DFT results

When C8H6N2O3 in P21/c is calculated with r2SCAN+rVV10, the average Bader volume of C is 8.7 Å^3, the average Bader volume of H is 4.2 Å^3, the average Bader volume of O is 16.4 Å^3 and the average Bader volume of N is 13.6 Å^3.